Calculated properties

1. F-43m CdSe(100)/P4/nmm ThOS(001) heterojunction: r2SCAN+rVV10 with HSE06 band edges band offset VBM(film) − VBM(substrate) 1.16 eV, band offset CBM(film) − CBM(substrate) 0.70 eV